Simulation summary

| crystal | symmetry | case | theory | remark | result | measured |
|---|---|---|---|---|---|---|
| EuZn2Si2O7 | Cmcm | - | r²SCAN | - | EFG tensor eigenvalue V_zz for Eu 18.5 ×10²¹ V/m²; quadrupole asymmetry parameter for europium 0.31; unsigned quadrupole coupling constant (QCC) of Eu 403 MHz; highest ν_NQR(Eu) 119 MHz; EFG tensor eigenvalue V_zz for Zn 1.55 ×10²¹ V/m²; quadrupole asymmetry parameter for zinc 0.24 | - |
| Co3GeSe5 | #10 | - | r²SCAN | - | Se 4p orbital occupancy per atom 4.3; centroid of the occupied Se 4p PDOS (E_F = 0) -4.59 eV | - |
| potassium copper protactinium selenide KCuPaSe4 | #11 | - | r2SCAN+rVV10 | - | EFG tensor eigenvalue V_zz for K 0.93 ×10²¹ V/m²; quadrupole asymmetry parameter for potassium 0.78; unsigned quadrupole coupling constant (QCC) of K 1.36 MHz; highest ν_NQR(K) 0.747 MHz; EFG tensor eigenvalue V_zz for Cu -4.27 ×10²¹ V/m²; quadrupole asymmetry parameter for copper 0.64 | - |
| Nb3SBr7 | #156 | S-site vacancy (V_{S}) | r2SCAN+rVV10 with HSE06 band edges | - | number of unpaired electrons in the +1 charge state 1; number of unpaired electrons in the 0 charge state 0.00 | - |
| Ti-Mn-Fe compound TiMn2Fe5 | #139 | - | r2SCAN+rVV10 | doubtful | magnetic moment 2.4 μB/atom | - |
| AgInTeSe | I212121 | - | r2SCAN+rVV10 | - | per cent change in a-axis length for a unit-cell volume change of 1 per cent 0.39; percent change in lattice parameter b per 1% change in volume 0.25; Δc/c (%) per 1% ΔV/V 0.36 | - |
| Sc4Sn2CN | P-3m1 | - | r²SCAN | - | ε″ (interband, 0.5 eV) 33; ε″ (interband, 0.75 eV) 28; ε″ (interband, 1 eV) 21; ε″ (interband, 1.25 eV) 19; ε″ (interband, 1.5 eV) 18; ε″ (interband, 2 eV) 17 | - |
| Rh(SO4)F | #2 | - | r2SCAN+SOC | The undoped crystal's own electrons and holes change the coefficient by 10 μV/K or more up to 10¹⁸ per cm³ at 900 K, and the second set's often at heavier doping and lower temperature too. Those values hang on the gap, and on giving electrons and holes the same relaxation time. r2SCAN usually makes a gap too narrow. HSE06 gives these bands a gap of 3.23 eV | intrinsic charge-carrier density (n_i, 900 K) 8e+16 per cm³ | - |
| PdGeS3 | #12 | Cl substituting for S (Cl_{S}), 4i, frac. coords. 0.13 0 0.97, growth conditions minimizing the defect's E_form | r2SCAN+rVV10 with HSE06 band edges | - | defect formation enthalpy with the Fermi energy at midgap 0.98 eV | - |
| CoCuO4 | I41md | - | SCAN+rVV10 | - | magnetic moment 0.5 μB/atom | - |
| Ca-Mg-Cu-Ga compound Ca2Mg3Cu2Ga | #8 | - | r²SCAN | - | width of the hyperbolic region 0.00 eV; avg. Im ε_inter for λ from 800 to 2500 nm 51 | - |
| cubic Ge(100) on top of cubic GaSb(100) | - | - | r2SCAN+rVV10 with HSE06 band edges | - | valence band offset (Ge relative to GaSb) 0.300 eV; conduction band offset (Ge relative to GaSb) 0.357 eV | the interface of Ge with GaSb: valence band offset 0.2 eV (Ge's edge is the higher, (110) face, amorphous Ge on GaSb(110), photoemission), conduction band offset 0.2 eV (in size, (110) face, amorphous Ge on GaSb(110), staggered gaps, photoemission) |
| barium aluminum tin oxide Ba3Al2SnO9 | #164 | - | vdW-DF | doubtful: it includes the strain energy of another functional's geometry | ΔE_f -2.7 eV/atom | - |
| Sc3In3Sb2Te4 | #2 | - | PBEsol | - | average volume per atom 28 Å³/atom | - |
| PuH2CP2O6 | #12 | - | r²SCAN | - | elastic stiffness C44 34.0 GPa; elastic stiffness C55 35.2 GPa; elastic stiffness C66 23.6 GPa; elastic stiffness C15 -11.8 GPa; elastic stiffness C25 0.2 GPa; elastic stiffness C35 3.5 GPa | - |
| a-Co0.5Fe0.21Al0.17Nb0.12 | - | - | r²SCAN | a learned potential made the glass; some cells are partly ordered; this method failed its lab check | lattice component of the thermal conductivity at room temperature 0.81 W/m-K | - |
| hafnium platinum germanide HfPt7Ge2 | #139 | - | r²SCAN | - | L* 80; CIELAB a* -1; CIELAB yellow-blue coordinate b* -1; chroma in the CIE L*a*b* colour space 2 | - |
| C5H6O3 | #19 | - | r2SCAN+rVV10 | - | electron DOS mass m_de 8.8 m0; effective DOS N_c (T = 300 K) 6.5e+20 per cm³; energy distance from the lowest conduction band to the next 0.00 eV; hole eff. mass 16 m0; hole density-of-states effective mass 14 m0; effective density of states in the valence band at room temperature 1.4e+21 per cm³ | - |
| Mg15Hf16GeN32 | P-4m2 | - | r2SCANh | - | average volume per atom 11 Å³/atom | - |
| cesium sodium sulfide CsNaS | #129 | - | r2SCAN+rVV10 | - | root mean square atomic displacement (Cs, ∥ c, 298 K) 0.145 angstrom; rms displacement of Cs perpendicular to c at 298 K 0.151 angstrom; root mean square atomic displacement (Na, ∥ c, 298 K) 0.142 angstrom; rms displacement of Na perpendicular to c at 298 K 0.132 angstrom; root mean square atomic displacement (S, ∥ c, 298 K) 0.131 angstrom; rms displacement of S perpendicular to c at 298 K 0.120 angstrom | - |
| lithium praseodymium oxide LiPrO2 | #14 | Cl substituting for O (Cl_{O}), reduced coordinates (0.07, 0.63, 0.8), position 4e | HSE06 | further charges may be stable; 4f levels left out | charge-state transition level (+/0) referenced to the VBM 4.62 eV; charge-state transition level (+/0) under the CBM 0.34 eV | - |
| Li7NiPd12B4 | R3 | double counting: fixed, bands: pbesol, kelvin: 600 | PBEsol+DMFT at 600 K with a fixed double counting, paramagnetic | - | mass enhancement m*/m from DFT+DMFT 1.30; Sommerfeld constant per formula unit calculated within DMFT 29.0 mJ/(mol K²); largest PM-state long-lived site magnetic moment along one axis calculated with DMFT 0.50 Bohr magnetons; largest equal-time local moment ⟨m_z²⟩^(1/2) from dynamical mean-field theory (DMFT) 1.00 Bohr magnetons | - |
| PbGe4O9 | #5 | n-type conduction | HSE06+SOC | - | thermopower S with 1e+18 carriers/cm³ at 600 K -724 uV/K; thermopower S with 1e+19 carriers/cm³ at 600 K -525 uV/K; thermopower S with 1e+20 carriers/cm³ at 600 K -328 uV/K; thermopower S with 1e+21 carriers/cm³ at 600 K -138 uV/K | - |
| CaLaNi2Pt6B2 | #65 | - | r²SCAN | - | first-neighbor distance r(Pt–B) 2.18 angstrom; first-neighbor distance r(Ni–Pt) 2.60 angstrom; first-neighbor distance r(Ca–Pt) 3.10 angstrom; first-neighbor distance r(La–Ni) 3.10 angstrom | - |